With r2SCAN meta-GGA, we obtain for Ag4SnSb [P4mm] a cell volume V of 124.5 Å³ and a number of formula units Z of 1.

Calculations on lithium hexafluorohafnate (Li2HfF6) [P-31m, #162] with r²SCAN0 yield a cell volume V of 96.12 Å³ and a number of formula units Z of 1.

Calculations on TiTaCo6 [Pmm2, #25] with GGA-PBEsol yield a cell volume V of 91.82 Å³ and a number of atoms in the cell of 8.

Calculations on barium triselenide (BaSe3) [Pc, #7] with MS-PBEl (remark: doubtful: it relaxed to a cell whose proportions differ from the given one's by over 8%) yield a cell volume V of 273.4 Å³ and a number of formula units Z of 2.

Calculations on AgBiO2 [R-3m, #166] with r²SCAN+SOC yield a cell volume V (hexagonal axes) of 184.3 Å³ and a number of formula units Z of 3.

With GGA-PBEsol, we obtain for KH2OBr2Cl [Pc, #7] a cell volume V (14 atoms) of 309.0 Å³.

With PET-MAD-S 1.6 (machine-learned potential), we obtain for BaSi [Cmcm] a cell volume V of 251.4 Å³ and a number of formula units Z of 4.

With SevenNet-0 (machine-learned potential), we obtain for Ca5ZnO6 [C2/m] a cell volume V (Z = 2) of 322.8 Å³.

Calculations on Mo2NF5 [P4/mmm] with r2SCAN meta-GGA yield a cell volume V (8 atoms) of 128.2 Å³.

With r²SCAN+rVV10, we obtain for LiLuW2O8 [P2/c] a cell volume V of 282.2 Å³ and a number of atoms in the cell of 24.

Calculations on AlB4N5 [I-4m2, #119] with HSE06 hybrid DFT yield a cell volume V of 132.5 Å³, a number of formula units Z of 2 and a volume per atom of 6.626 Å³.

Calculations on W2Mo3S4Se6 [Cm] with PET-OMat-S+D3(BJ) (machine-learned potential) yield a cell volume V of 566.9 Å³, a number of atoms in the cell of 30 and a volume per atom of 18.90 Å³.

With r2SCAN meta-GGA, we obtain for Li2Mn3O(BO3)2 [Cc, #9] a cell volume V of 580.7 Å³ and a number of atoms in the cell of 56.

With PBE+D3(BJ), we obtain for Hf3SnS8 [P-3m1, #164] a cell volume V of 261.4 Å³, a number of atoms in the cell of 12 and a volume per atom of 21.79 Å³.

Calculations on KSmF4 [Pnma, #62] with r²SCAN0 yield a cell volume V (Z = 4) of 345.6 Å³.

With PET-OMAD-S+D3(BJ) (machine-learned potential), we obtain for ScAgTe2 [P-3m1, #164] a cell volume V (4 atoms) of 95.49 Å³.

With GGA-PBEsol, we obtain for lithium beryllium silicate (Li2BeSiO4) [I-4, #82] a cell volume V of 141.0 Å³ and a number of atoms in the cell of 16.

With r2SCAN meta-GGA, we obtain for Y3Ir2Si4 [C2/m, #12] a cell volume V (18 atoms) of 336.6 Å³ and a volume per atom of 18.70 Å³.

With r2SCAN meta-GGA, we obtain for BeHg2Zn2S5 [C222_1, #20] a cell volume V of 829.5 Å³, a number of atoms in the cell of 40 and a volume per atom of 20.74 Å³.

With rVV10, we obtain for W2MoS4Se2 [P-6m2, #187] a cell volume V of 179.8 Å³ and a number of formula units Z of 1.

Calculations on K5AuPAs [P6_3mc, #186] with DFT-LDA yield a cell volume V of 492.3 Å³ and a number of formula units Z of 2.

Calculations on trilead tetraoxide (Pb3O4) [Pbam, #55] with r²SCAN+rVV10 yield a cell volume V of 230.6 Å³, a number of formula units Z of 2 and a volume per atom of 16.47 Å³.

With r2SCAN meta-GGA, we obtain for tetragonal iron monosulfide a cell volume V of 78.00 Å³, a number of atoms in the cell of 4 and a volume per atom of 19.50 Å³.

Calculations on Pb2CdSSe2 [Imm2, #44] with r2SCAN meta-GGA yield a cell volume V (12 atoms) of 315.9 Å³ and a volume per atom of 26.32 Å³.

Calculations on La2ScCu3Ge4 [P-4m2, #115] with r2SCAN meta-GGA yield a cell volume V (10 atoms) of 195.0 Å³.

Calculations on GdPt2 [I41/amd] with r2SCAN meta-GGA yield a cell volume V of 256.9 Å³ and a number of atoms in the cell of 12.

With r2SCAN meta-GGA, we obtain for Lu2TiO5 [P-1] a cell volume V of 395.5 Å³ and a number of formula units Z of 4.

With r2SCAN meta-GGA, we obtain for LiSbSe2 [Pmmn, #59] a cell volume V of 187.4 Å³ and a number of formula units Z of 2.

Calculations on niobium(IV) chloride (NbCl4) [C2/m, #12] with r²SCAN+rVV10 yield a cell volume V of 486.0 Å³ and a number of atoms in the cell of 20.

Calculations on molybdenum(III) chloride (MoCl3) [R-3c, #167] with GGA-PBEsol yield a cell volume V (hexagonal axes) of 511.4 Å³ and a number of atoms in the cell of 24.

With GGA-PBEsol, we obtain for zirconium oxide sulfide (ZrOS) [P2_13, #198] a cell volume V (Z = 4) of 183.0 Å³.

Calculations on MgCu2SiOTe3 [Cm, #8] with DFT-LDA yield a cell volume V (Z = 2) of 336.3 Å³.